Simulation summary

monoclinic CaF5Mn (C2/c, #15), (10-2) surface plane, top layer F, then CaMnF3 by r2SCAN+U -> outward relaxation of surface F atoms relative to the slab center -0.05 Å
orthorhombic SeTeU (Pnma, #62), (100) surface plane, top layer Te, then Se by r2SCAN+rVV10 -> outward relaxation of surface Te atoms relative to the slab center -0.09 Å
monoclinic Fe3Ir8 (C2/m, #12), (113) surface plane, top layer Fe3Ir8, then Fe3Ir8 by r2SCAN meta-GGA -> outward relaxation of surface Fe atoms relative to the slab center 0.00 Å, outward relaxation of surface Ir atoms relative to the slab center -0.06 Å
A15 Mo3Sn (Pm-3n), (111) surface, ending in half a plane of Sn over 3 Mo by r2SCAN meta-GGA -> outward relaxation of surface Sn atoms relative to the slab center 0.07 Å
cubic Ca6Se8Zr (Fm-3m, #225), (110) surface plane, top layer a half layer of Se, then a half layer of Ca, a half layer of Se and Ca2ZrSe4 by r2SCAN+rVV10 -> outward relaxation of surface Se atoms relative to the slab center 0.05 Å
orthorhombic lanthanum tantalum oxynitride (Fmmm, #69), (110) surface plane, top layer ON, then La2Ta2N2 by r2SCAN meta-GGA -> outward relaxation of surface O atoms relative to the slab center -0.13 Å, outward relaxation of surface N atoms relative to the slab center -0.13 Å
trigonal Ba10O24P6S (P-3, #147), (01-11) surface plane, top layer O, then Ba, O, O, PO, Ba, O, Ba, O, P and BaO3 by r2SCAN meta-GGA -> outward relaxation of surface O atoms relative to the slab center -0.08 Å
rhombohedral Au3Rb3Sb2 (R-3m, #166), (0001) surface plane, top layer a half layer of Rb, then Sb by r2SCAN+rVV10 -> outward relaxation of surface Rb atoms relative to the slab center -0.85 Å
orthorhombic LaSn (Cmcm, #63), (001) surface plane, top layer LaSn, then LaSn by r2SCAN meta-GGA -> outward relaxation of surface La atoms relative to the slab center 0.00 Å, outward relaxation of surface Sn atoms relative to the slab center 0.10 Å
Co2PdNb4Se12 (C2/m), (20-1) surface, ending in Se over Se and Se by r2SCAN+rVV10 -> outward relaxation of surface Se atoms relative to the slab center 0.03 Å
tetragonal Ag3Sn (I4/mmm, #139), (001) surface plane, top layer a half layer of AgSn, then 2 Ag by r2SCAN meta-GGA -> outward relaxation of surface Sn atoms relative to the slab center -0.34 Å, outward relaxation of surface Ag atoms relative to the slab center -0.35 Å
monoclinic AgO6SiTe (C2/c, #15), (010) surface plane, top layer Si, then 2 O and 2 O by r2SCAN meta-GGA -> outward relaxation of surface Si atoms relative to the slab center -0.39 Å